Calculated properties

Within r2SCAN+rVV10, layered LiMoO2 [R-3m] is found to have a volume of the unit cell (hexagonal axes, Z = 3) of 105.6 Å³. Within r2SCAN+rVV10, KBr7 [Cmcm] is found to have a volume of the unit cell (32 atoms) of 1105 Å³ and a volume per atom of 34.54 Å³. Cu5IrTi2 [C222] was studied in TM, where its volume of the unit cell equals 205.6 Å³ and its number of formula units Z equals 2. AlO3Si [P-31m] was studied in HSE, where its volume of the unit cell (10 atoms) equals 107.3 Å³. CsBaNiCl6 [I-4m2] was studied in r2SCAN+U+rVV10, where its volume of the unit cell (18 atoms) equals 454.1 Å³ and its volume per atom equals 25.23 Å³. Within CHGNet 0.3.0 (machine-learned potential), SnPbO3 [Amm2] is found to have a volume of the unit cell of 143.5 Å³ and a number of formula units Z of 2. Within r2SCAN+D3(BJ), SSe5Zn6 [P31m] is found to have a volume of the unit cell of 262.0 Å³ and a number of atoms in the cell of 12. C2TaTi [P4/mmm] was studied in LDA, where its volume of the unit cell equals 41.29 Å³, its number of atoms in the cell equals 4 and its volume per atom equals 10.32 Å³. BiO6Pb2Ta [Pmm2] was studied in GGA-PBE, where its volume of the unit cell (Z = 1) equals 176.7 Å³ and its volume per atom equals 17.67 Å³. Within r²SCAN, Y2CuSn6 [Cmmm] is found to have a volume of the unit cell of 444.6 Å³, a number of formula units Z of 2 and a volume per atom of 24.70 Å³. Within r²SCAN, Ni9S8 [Fm-3m] is found to have a volume of the unit cell of 1002 Å³, a number of atoms in the cell of 68 and a volume per atom of 14.73 Å³. silver(I) oxide (Ag2O) [Imma] was studied in AM05, where its volume of the unit cell (12 atoms) equals 191.2 Å³. Ge4Ta2WYb2 [P21/c] was studied in r²SCAN, where its volume of the unit cell equals 323.3 Å³ and its number of atoms in the cell equals 18. Within GGA-PBEsol, Mg2Ni3B [R-3m] is found to have a volume of the unit cell (hexagonal axes, Z = 3) of 205.7 Å³. Within r²SCAN, D03 Fe3Ni is found to have a volume of the unit cell of 185.6 Å³ and a number of formula units Z of 4. Within SevenNet-l3i5 (machine-learned potential), CGeO4 [C2] is found to have a volume of the unit cell of 348.4 Å³, a number of formula units Z of 4 and a volume per atom of 14.52 Å³.